* trigonal InNbWN4 [P3, No. 143]: r2SCAN meta-GGA (remark: the magnetic order is undecided) magnetic moment 0.00 μB per atom
* tetragonal CaMn2F6 [P42/mnm, No. 136]: r2SCAN+rVV10 magnetic moment 0.00 μB per atom
* Sr3Pd4Sb4 [Immm]: r2SCAN+rVV10 magnetic moment 0.00 μB per atom
* orthorhombic PbSn [Immm, No. 71]: r2SCAN+rVV10 magnetic moment 0.00 μB per atom
* Ca2(O2)Br3 [C2/m]: r2SCAN+rVV10 magnetic moment 0.00 μB per atom
* rhombohedral YSc2S [R3m, No. 160]: r2SCAN meta-GGA magnetic moment 0.26 μB per atom
* hexagonal BiSbSe2S [P-6m2, No. 187]: r2SCAN+D4 magnetic moment 0.00 μB per atom
* trigonal YScCo2Ge2 [P-3m1, No. 164]: r2SCAN meta-GGA magnetic moment 0.35 μB per atom
* trigonal Zr3Co8Au [P3m1, No. 156]: r2SCAN meta-GGA magnetic moment 0.86 μB per atom
* Ca2MnVO7 [Cm]: r2SCAN+U magnetic moment 0.00 μB per atom
* Fe4RhPt [Cmmm]: r2SCAN meta-GGA magnetic moment 2.26 μB per atom
* monoclinic Tl3La2CeSe6 [C2/m, No. 12]: r2SCAN+rVV10 magnetic moment 0.08 μB per atom
* monoclinic NpNb2O8 [C2/m, No. 12]: r2SCAN meta-GGA magnetic moment 0.00 μB per atom
* Ca5Pb2HgBr16 [Cm]: HSEsol magnetic moment 0.00 μB per atom
* orthorhombic CrNbHfN3 [Imm2, No. 44]: HSE06 hybrid DFT magnetic moment 0.43 μB per atom
* PtTiF4 [P21/m]: r2SCAN+U (remark: the magnetic order is undecided) magnetic moment 0.07 μB per atom
* monoclinic Na2Ni2NpS4 [C2/m, No. 12]: r2SCAN meta-GGA magnetic moment 0.00 μB per atom
* monoclinic Ir4Mn [C2/m, No. 12]: rMS-RPBEl magnetic moment 0.00 μB per atom
* LiMnIrH6 [F-43m]: r2SCAN meta-GGA magnetic moment 0.00 μB per atom
* orthorhombic Li2InNiF8 [Cmmm, No. 65]: r2SCAN+rVV10 magnetic moment 0.08 μB per atom
* monoclinic Cs2LiNiF6 [C2/m, No. 12]: r2SCAN+U magnetic moment 0.10 μB per atom
* cubic Gd3In5O12 [Ia-3d, No. 230]: r2SCAN meta-GGA (remark: the magnetic order is undecided) magnetic moment 1.05 μB per atom
* MgInMoO4 [Imma]: r2SCAN+U magnetic moment 0.00 μB per atom
* hexagonal MnTe [P63/mmc, No. 194]: DFT-LDA (remark: not the ground state) magnetic moment 1.70 μB per atom